Calculated properties

In3GaP4 (P-43m) by r2SCAN => frequency of the lowest Γ-point optical mode (negative values denote imaginary frequencies) 70.56 cm^-1, average κL at 300 K 52.26 W/mK, direction-averaged lattice contribution to the thermal conductivity at 300 K with every element isotopically pure 53.25 W/mK
triclinic Mg2V2O7 by r2SCAN => formation energy from the elements -2.77 eV/atom [experiment: formation enthalpy -2835.9 kJ/mol (triclinic, 298 K)]
intermetallic WNb (Fd-3m, no. 227), at the lattice parameters of TaNb by HSE12s => electronic DOS in a window of about ±0.2 eV centered on the Fermi energy 0.782 states/eV per atom, Fermi-surface average of vF 6.214 10⁵ m/s
Zr7Co2Pt2 (Imm2) by r2SCAN => net magnetization 0.00 μB/atom
Ti4GaC3 (P63/mmc) by r2SCAN => average self-force constant of Ti 279 N/m, average self-force constant of Ga 81 N/m, average self-force constant of C 260 N/m
ramsdellite TiO2 (Pnma, no. 62), Ti-site Mn, 1 out of 16 by r2SCAN => net spin magnetization integrated over the cell 3 μB, maximum local spin moment 2.628 μB
Pt5CdSb (platinum cadmium antimonide) (P4/mmm, no. 123) by r2SCAN => V/N 17.4 Å³ per atom
calcite-type ScBO3, O-site C by r2SCAN with HSE06 band edges => E(2−/−) - E_VBM 4.52 eV, E_CBM - E(2−/−) 1.78 eV
MAX-phase Zr2InN, In-site Al, 1 out of 8 by PET-OMat-S (machine-learned potential) => substitution energy 0.10 eV
GaP (gallium phosphide), antisite Ga on the P sublattice, at the defect's most favorable μ limit by r2SCAN with HSE06 band edges => defect formation energy E^f for a mid-gap Fermi level 1.66 eV
YNiZn (Pmma) by r2SCAN => mean Bader charge on yttrium atoms 1.59 e, mean Bader charge on nickel atoms -1.10 e, mean Bader charge on zinc atoms -0.49 e
anti-Ruddlesden-Popper Ca4Sb2O (I4/mmm, no. 139) by HSE06 + SOC => intrinsic electrical conductivity in the a direction divided by the relaxation time at 900 K 0.0012 ×10¹⁸ per Ω m s, σcc/τ at zero doping and T = 900 K 0.00050 ×10¹⁸ per Ω m s
Fr2YbAgBr6 (Fm-3m) by r2SCAN+rVV10 => V/N 34.3 Å³ per atom
PuS (plutonium sulfide) (P6_3/mmc, no. 194), hexagonal wurtzite as starting point by PBEsol => electronic DOS in a window of about ±0.2 eV centered on the Fermi energy 3.113 states/eV per atom, Fermi-surface average of vF 0.668 10⁵ m/s, spin polarization P close to the Fermi level 93.18 %, maximum local spin moment 5.428 μB, E − E(Pm-3m) 69.98 meV per atom
intermetallic Mg6AgIn2 (P-62m, no. 189) by r2SCAN (remark: metallic, and in good metals electrons carry most of the heat) => K/G 2.30, longitudinal speed of sound 4.32 km/s, transverse speed of sound 2.27 km/s, vm 2.54 km/s, T_Debye 271 K, minimum lattice thermal conductivity 0.64 W/mK
FeB-type TiB by r2SCAN => a-axis resistivity at 300 K 25 micro-ohm cm, b-axis resistivity at 300 K 9.7 micro-ohm cm, c-axis resistivity at 300 K 22 micro-ohm cm [experiment: resistivity 40 μΩ cm (rhombic), resistivity 40 μΩ cm (293 K)]